DFT-HSE06 gives IrSi3Tb (space group I4mm, tetragonal) an undoped Seebeck coefficient at 300 K of 3 μV K⁻¹, an undoped Seebeck coefficient at 600 K of 5 μV K⁻¹ and an undoped Seebeck coefficient at 900 K of 5 μV K⁻¹.
r2SCAN + spin-orbit coupling predicts that Ba2Cu3P4 (space group Ibam, orthorhombic) (remark: The undoped crystal's own electrons and holes change the coefficient by 10 μV/K or more up to 10²¹ per cm³ at 300 K, up to 10²¹ at 600 K and up to 10²¹ at 900 K, and the second set's often at heavier doping and lower temperature too. Those values, of which some even have their sign reversed, hang on the overlap, and on giving electrons and holes the same relaxation time. r2SCAN can close a real gap. HSE06 gives these bands no gap) has an undoped Seebeck coefficient at 300 K of 1 μV K⁻¹, an undoped Seebeck coefficient at 600 K of 0 μV K⁻¹ and an undoped Seebeck coefficient at 900 K of 1 μV K⁻¹.